First-principles data

PET-OMAD-S (machine-learned potential) run on Y2Ru4Ge2AsP (space group Amm2, orthorhombic) finished: volume of the conventional unit cell (20 atoms) = 334.5 Å³
r²SCAN run on Y3Si2N3O4 (space group I-4m2, tetragonal) finished: cell volume (Z = 2) = 251.6 Å³
r2SCAN+rVV10 run on HgCd3Te4 (space group I-42m) finished: conventional cell volume = 554.1 Å³, number of formula units Z = 2
SevenNet-l3i5 (machine-learned potential) run on rosiaite-type PbSb2O6 finished: volume of the unit cell (9 atoms) = 137.6 Å³
r²SCAN run on Ag2AsSe3 (space group P-1) finished: conventional cell volume (Z = 2) = 295.3 Å³
GGA-PBE run on Sc2FeRh5B2 (space group P4/mbm, tetragonal) finished: unit cell volume = 266.0 Å³, number of formula units Z = 2
GGA-PBEsol run on Lu3Ru2Al (space group P4/mmm, tetragonal) finished: conventional cell volume = 113.8 Å³, number of formula units Z = 1
HSE run on ScPtCuIn (space group F-43m, cubic) finished: unit cell volume = 273.3 Å³, number of atoms in the cell = 16, volume per atom = 17.08 Å³
HSE03 run on CuSn (space group P6/mmm) finished: unit cell volume (Z = 3) = 117.4 Å³
r²SCAN run on MgZnSe2 (space group Pna2_1, orthorhombic) finished: volume of the conventional unit cell = 392.3 Å³, number of atoms in the cell = 16
r²SCAN run on La3OsO7 (space group Cmcm, orthorhombic) finished: cell volume (44 atoms) = 660.9 Å³
GGA-PBE run on rock-salt HfN (space group Fm-3m) finished: unit-cell volume = 93.81 Å³, number of atoms in the cell = 8, volume per atom = 11.73 Å³
r2SCAN+D3(BJ) run on HgIrCl6 (space group C2, monoclinic) finished: volume of the unit cell (16 atoms) = 401.9 Å³
GGA-PBE run on Ta2NbVO10 (space group Pm, monoclinic) finished: unit-cell volume = 236.5 Å³, number of atoms in the cell = 14, volume per atom = 16.89 Å³
r²SCAN run on YAuInGa4 (space group P4/mmm, tetragonal) finished: unit-cell volume = 141.3 Å³, number of formula units Z = 1
r²SCAN run on Ti9Ta3Pd16 (space group P4/mmm, tetragonal) finished: cell volume = 438.8 Å³, number of atoms in the cell = 28
GGA-PBEsol run on La4SnBi2 (space group I-42d) finished: cell volume (Z = 4) = 915.6 Å³
HSE run on BaSi2 (space group P6/mmm, hexagonal) finished: conventional cell volume = 74.45 Å³, number of atoms in the cell = 3
r2SCAN+rVV10 run on ZrBeAl (space group P-6m2, hexagonal) finished: volume of the unit cell = 47.22 Å³, number of atoms in the cell = 3, volume per atom = 15.74 Å³
r²SCAN run on Cu3SbSe4 (space group Pmn2_1, orthorhombic) finished: volume of the conventional unit cell = 361.8 Å³, number of formula units Z = 2, volume per atom = 22.61 Å³
r²SCAN run on Ca2LaCd2Ge2O8(AsO4) (space group I4_1/acd, tetragonal) finished: conventional cell volume (Z = 8) = 2112 Å³
GGA-PBEsol run on rock-salt SnTe (space group Fm-3m) finished: unit cell volume = 248.9 Å³, number of formula units Z = 4
GGA-PBE run on Mn2PtPd (space group P4/mmm, tetragonal) (remark: not the ground state) finished: volume of the unit cell (Z = 1) = 60.87 Å³
PET-OMAD-S (machine-learned potential) run on Sn3Se2Te (space group P-3m1, trigonal) finished: unit cell volume = 166.8 Å³, number of formula units Z = 1, volume per atom = 27.80 Å³